With r2SCAN meta-GGA, we obtain for orthorhombic NbW5 (Cmmm, #65) a density of states at the Fermi level of 0.37 per eV per atom.
Calculations on monoclinic FeB4O7 (P21/m, #11) (at 300 K) with r2SCAN+U yield a κL along a in a single 100 nm grain of 6.9 W m-1 K-1, a b-axis lattice thermal conductivity of a single 100 nm grain of 9.3 W m-1 K-1 and a c-axis lattice thermal conductivity of a single 100 nm grain of 7.1 W m-1 K-1.
Calculations on hexagonal Zr4ZnInN2 (P-6m2, #187) with SevenNet-0 (machine-learned potential) yield a lowest optical-branch frequency at the BZ center (negative for an imaginary mode) of 51.45 cm-1.
With DFT (PBEsol), we obtain for K2ZrTiO6 (Cm) (1 + 1 superlattice) a volume of 13.2 Å^3/atom.
Calculations on an atomically thin sheet of 2H-tungsten(IV) sulfide (1 layer) with r2SCAN+D3(BJ) yield an effective mass of electrons of 0.30 m0.
With r2SCAN+rVV10, we obtain for amorphous Ga80Sn20 oxide (remark: a learned potential made the glass) a mass density of 5.630 g/cm³, a Young's modulus of 130.050 GPa, a mean coordination of the cations of 4.902, an average bond length d_avg of 1.939 Å and a formation energy per atom (E_form) of -1.943 eV atom⁻¹.
With r2SCAN+rVV10, we obtain for the (100) surface plane of tetragonal GeTe2 (germanium ditelluride) (I-42d, #122) (terminated by a half layer of Ge over 2 Te) a change in distance of the outermost Ge atoms from the slab midplane on relaxation of -0.55 Å.
Calculations on Ta4Cr2Ge3C3 (C2/c) with r2SCAN meta-GGA yield a volume of 13.4 Å^3/atom.